| Compound | Symmetry | Theory | Remark | Magnetic moment [μB/formula unit] |
|---|---|---|---|---|
| Ti11RuO24 | C222 | r2SCAN+U | the magnetic order is undecided | 2.00 |
| ReLiO<sub>3</sub> | Pnna, orthorhombic | DFT-r2SCAN | - | 0.00 |
| langbeinite (sulfate of potash magnesia) | - | DFT-HSE06 | - | 0.00 |
| TiAlLaO<sub>5</sub> | C2/m, monoclinic | DFT-r2SCAN | - | 0.00 |
| CoRuMo<sub>2</sub> | P3m1, trigonal | DFT-PBEsol | another spin order may be lower | 0.75 |
| potassium titanium selenide (K3TiSe3) | No. 12 | r2SCAN+rVV10 | - | 0.00 |
| Ba3Fe2CuO8 | Pmmm | MS0 | another spin order may be lower | 8.16 |
| Sn<sub>4</sub>Cu<sub>4</sub>Gd<sub>3</sub> | Immm, orthorhombic | DFT-r2SCAN | - | 0.00 |
| MnCdSe<sub>2</sub> | I4<sub>1</sub>/amd, tetragonal | r2SCAN+rVV10 | - | 0.00 |
| ScC | R-3c | DFT-PBEsol | - | 0.00 |
| Ca<sub>5</sub>I<sub>2</sub>O<sub>12</sub> | P1, triclinic | DFT-PBE | - | 0.00 |
| CrNiO<sub>3</sub> | P-1, triclinic | r2SCAN+U | the magnetic order is undecided | 0.00 |
| Bi<sub>2</sub>Np | Cmce, orthorhombic | PBEsol+SOC | other calculations of this phase find no net moment | 3.46 |
| L12 Fe3Ni | Pm-3m | DFT-PBE | - | 7.10 |
| La<sub>2</sub>NaKO<sub>4</sub> | Pmma, orthorhombic | r2SCAN+rVV10 | - | 0.00 |
| SmSeO<sub>3</sub>Cl | Pnma, orthorhombic | r2SCAN+rVV10 | 4f moments left out | 0.00 |